Calculated properties

According to r2SCAN+U, cesium magnesium vanadium fluoride (Cs2MgVF6) (Fm-3m, no. 225) (remark: the magnetic order is undecided) has a net moment per formula unit of 3.0 μB.

At the r2SCAN+rVV10 level, AlSbO4 (P21212) shows a net moment per formula unit of 0.00 μB.

According to r2SCAN, intermetallic Nb18Ga11Sn (C2, no. 5) has a net moment per formula unit of 0.00 μB.

At the optB86b-vdW level, intermetallic TiTl2 (R-3m, no. 166) shows a net moment per formula unit of 0.00 μB.